monoclinic BaCr4S7 (space group P2_1/c)
functional: DFT-r2SCAN
rms displacement along one axis at 298 K (Ba): 0.128 Å
rms displacement along one axis at 298 K (Cr): 0.079 Å
rms displacement along one axis at 298 K (S): 0.090 Å

hexagonal MgTe (space group P6_3/m)
functional: r2SCAN+rVV10
rms displacement along one axis at 298 K (Mg): 0.163 Å
rms displacement along one axis at 298 K (Te): 0.163 Å

Ni16Si7Ta6 G phase
functional: DFT-r2SCAN
rms displacement along one axis at 298 K (Ta): 0.059 Å
rms displacement along one axis at 298 K (Ni): 0.062 Å
rms displacement along one axis at 298 K (Si): 0.062 Å

rhombohedral Sb2SeTe2 (space group R3m)
functional: r2SCAN+rVV10
rms displacement along one axis at 298 K (Sb): 0.139 Å
rms displacement along one axis at 298 K (Te): 0.111 Å
rms displacement along one axis at 298 K (Se): 0.126 Å

orthorhombic Li2O2Pd (space group Immm)
functional: DFT-r2SCAN
rms displacement along one axis at 298 K (Li): 0.108 Å
rms displacement along one axis at 298 K (Pd): 0.070 Å
rms displacement along one axis at 298 K (O): 0.079 Å

tetragonal BiIn (space group P4/nmm)
functional: r2SCAN+rVV10
rms displacement along one axis at 298 K (In): 0.145 Å
rms displacement along one axis at 298 K (Bi): 0.143 Å

tetragonal Be2P4SiSn (space group I-4)
functional: DFT-r2SCAN
rms displacement along one axis at 298 K (Be): 0.089 Å
rms displacement along one axis at 298 K (Sn): 0.077 Å
rms displacement along one axis at 298 K (Si): 0.074 Å
rms displacement along one axis at 298 K (P): 0.075 Å

monoclinic B2S6Sr3 (space group C2/c)
functional: DFT-r2SCAN
rms displacement along one axis at 298 K (Sr): 0.108 Å
rms displacement along one axis at 298 K (B): 0.103 Å
rms displacement along one axis at 298 K (S): 0.109 Å

triclinic CoNi7Si8 (space group P-1)
functional: DFT-r2SCAN
rms displacement along one axis at 298 K (Co): 0.062 Å
rms displacement along one axis at 298 K (Ni): 0.066 Å
rms displacement along one axis at 298 K (Si): 0.069 Å

monoclinic Cr2O11P3 (space group C2/c)
functional: r2SCAN+U
rms displacement along one axis at 298 K (Cr): 0.062 Å
rms displacement along one axis at 298 K (P): 0.064 Å
rms displacement along one axis at 298 K (O): 0.091 Å

K2CdSb(SH)S3 (space group P-1)
functional: r2SCAN+rVV10
rms displacement along one axis at 298 K (K): 0.169 Å
rms displacement along one axis at 298 K (Cd): 0.141 Å
rms displacement along one axis at 298 K (Sb): 0.126 Å
rms displacement along one axis at 298 K (H): 0.260 Å
rms displacement along one axis at 298 K (S): 0.152 Å

orthorhombic CCr3 (space group Pnma)
functional: DFT-r2SCAN
rms displacement along one axis at 298 K (Cr): 0.058 Å
rms displacement along one axis at 298 K (C): 0.068 Å

Sn2OF5 (space group C2/m)
functional: DFT-r2SCAN
rms displacement along one axis at 298 K (Sn): 0.090 Å
rms displacement along one axis at 298 K (O): 0.096 Å
rms displacement along one axis at 298 K (F): 0.136 Å

cubic CaGa2O4 (space group Fd-3m)
functional: DFT-r2SCAN
rms displacement along one axis at 298 K (Ca): 0.081 Å
rms displacement along one axis at 298 K (Ga): 0.074 Å
rms displacement along one axis at 298 K (O): 0.086 Å

trigonal Ca2S3Sr (space group P-3m1)
functional: DFT-r2SCAN
rms displacement along one axis at 298 K (Sr): 0.088 Å
rms displacement along one axis at 298 K (Ca): 0.091 Å
rms displacement along one axis at 298 K (S): 0.088 Å

Ho2CoIn8 (space group P4/mmm)
functional: DFT-r2SCAN
rms displacement along one axis at 298 K (Ho): 0.083 Å
rms displacement along one axis at 298 K (Co): 0.086 Å
rms displacement along one axis at 298 K (In): 0.096 Å

tetragonal Ca8ClP5 (space group I-4)
functional: DFT-r2SCAN
rms displacement along one axis at 298 K (Ca): 0.102 Å
rms displacement along one axis at 298 K (P): 0.095 Å
rms displacement along one axis at 298 K (Cl): 0.140 Å

monoclinic ClHg2P3 (space group C2/c)
functional: DFT-r2SCAN
rms displacement along one axis at 298 K (Hg): 0.130 Å
rms displacement along one axis at 298 K (P): 0.094 Å
rms displacement along one axis at 298 K (Cl): 0.147 Å

ThSiO4 (space group I41/amd)
functional: DFT-r2SCAN
rms displacement along one axis at 298 K (Th): 0.060 Å
rms displacement along one axis at 298 K (Si): 0.062 Å
rms displacement along one axis at 298 K (O): 0.084 Å

langasite-type Ca3Ga3O14Si2Ta
functional: DFT-r2SCAN
rms displacement along one axis at 298 K (Ca): 0.127 Å
rms displacement along one axis at 298 K (Ga): 0.080 Å
rms displacement along one axis at 298 K (Ta): 0.071 Å
rms displacement along one axis at 298 K (Si): 0.080 Å
rms displacement along one axis at 298 K (O): 0.105 Å

tetragonal O4PtZn2 (space group P4_322)
functional: DFT-r2SCAN
rms displacement along one axis at 298 K (Zn): 0.077 Å
rms displacement along one axis at 298 K (Pt): 0.053 Å
rms displacement along one axis at 298 K (O): 0.073 Å

tetragonal O4SbV (space group I4_1md)
functional: DFT-r2SCAN
rms displacement along one axis at 298 K (V): 0.056 Å
rms displacement along one axis at 298 K (Sb): 0.051 Å
rms displacement along one axis at 298 K (O): 0.070 Å

orthorhombic Ca3O7Ti2 (space group Cmc2_1)
functional: DFT-r2SCAN
rms displacement along one axis at 298 K (Ca): 0.087 Å
rms displacement along one axis at 298 K (Ti): 0.067 Å
rms displacement along one axis at 298 K (O): 0.084 Å

orthorhombic C2Ge2La5 (space group Pbam)
functional: DFT-r2SCAN
rms displacement along one axis at 298 K (La): 0.099 Å
rms displacement along one axis at 298 K (Ge): 0.101 Å
rms displacement along one axis at 298 K (C): 0.111 Å